Calculated properties

orthorhombic SrCa2Co3N3 (Cmmm), carriers: electrons; HSE (remark: without spin-orbit coupling); electron mass in HSE06, in the lightest direction 0.40 mₑ; electron mass in HSE06, in the heaviest direction 0.73 mₑ; assured density-of-states mass of the electrons in HSE06 0.59 mₑ; complexity factor of the electrons in HSE06 1.4; assured complexity factor of the electrons in HSE06 1.4; least vertical distance from the electrons' band to the next, near its edge, in HSE06 0.03 eV